Computed values

compound; space group; theory; result
trigonal Ga₆SbAs₅; P3m1; GFN1-xTB (tight binding); volume of the unit cell (Z = 1) 298.9 Å³
tetragonal HfS; I4₁md; PBEsol; "volume of the unit cell (Z = 4) 133.1 Å³; volume per atom 16.63 Å³"